Task: estimate the r2SCAN+rVV10 result for La3ZnAlSe7 (space group P63, #173).
Answer: computed lowest direct bandgap 2.42 eV

Q: What does DFT-HSE06 give for SrFe2AsP (space group I4mm, #107)?
A: The computed lowest direct bandgap is 0.57 eV.

Q: What does HSEsol give for TlAgF4 (space group R-3m, #166)?
A: The computed lowest direct bandgap is 1.66 eV, the bandgap calculated with spin–orbit coupling (SOC) is 1.53 eV, the mass density is 7.63 g/cm3 and the decomposition energy (negative if stable) is -2 meV atom⁻¹.

Q: What does DFT-HSE06 give for CdBe4Te5 (space group I-4m2)?
A: The computed lowest direct bandgap is 2.47 eV, the bandgap calculated with spin–orbit coupling (SOC) is 2.20 eV and the computed direct band gap with SOC is 2.20 eV.

Q: What does DFT-HSE06 give for Cs3MgInSn3 (space group P21/m, #11)?
A: The computed lowest direct bandgap is 1.37 eV and the bandgap calculated with spin–orbit coupling (SOC) is 1.31 eV.

Task: estimate the DFT-HSE06 result for CoTaWO6 (space group P42nm, #102).
Answer: computed lowest direct bandgap 1.65 eV

Task: estimate the DFT-HSE06 result for C5H10N2O (space group Cc, #9).
Answer: computed lowest direct bandgap 5.81 eV and bandgap calculated with spin–orbit coupling (SOC) 5.53 eV

Q: What does r2SCAN+rVV10 give for FrLiPo (space group P4/nmm, #129)?
A: The computed lowest direct bandgap is 1.78 eV, the bandgap calculated with spin–orbit coupling (SOC) is 0.98 eV and the computed direct band gap with SOC is 1.11 eV.

Task: estimate the DFT-HSE06 result for AgInAl4Te8 (space group C2, #5).
Answer: computed lowest direct bandgap 1.21 eV

Q: What does DFT-HSE06 give for C4H8N4 (space group P21/c, #14)?
A: The computed lowest direct bandgap is 6.30 eV and the bandgap calculated with spin–orbit coupling (SOC) is 6.30 eV.

Task: estimate the DFT-HSE06 result for ordered Mg0.8Zn0.2O (space group I4/m, #87).
Answer: computed lowest direct bandgap 5.72 eV

Task: estimate the DFT-HSE06 result for TlLuP2S6 (space group P21, #4).
Answer: computed lowest direct bandgap 3.33 eV, bandgap calculated with spin–orbit coupling (SOC) 3.07 eV and computed direct band gap with SOC 3.15 eV

Q: What does DFT-HSE06 give for TaHPo2 (space group R3m)?
A: The computed lowest direct bandgap is 1.89 eV, the bandgap calculated with spin–orbit coupling (SOC) is 0.94 eV and the computed direct band gap with SOC is 1.39 eV.

Task: estimate the r2SCAN+rVV10 result for AgCuBr4 (space group C2/c, #15).
Answer: computed lowest direct bandgap 0.29 eV

Task: estimate the DFT-HSE06 result for Rb3Sn2(SO4)2Cl3 (space group C2/m, #12).
Answer: computed lowest direct bandgap 4.29 eV, bandgap calculated with spin–orbit coupling (SOC) 3.86 eV and computed direct band gap with SOC 4.26 eV

Q: What does DFT-HSE06 give for Tl3Mg2CdF9 (space group P-3m1, #164)?
A: The computed lowest direct bandgap is 5.10 eV, the bandgap calculated with spin–orbit coupling (SOC) is 4.89 eV and the computed direct band gap with SOC is 4.94 eV.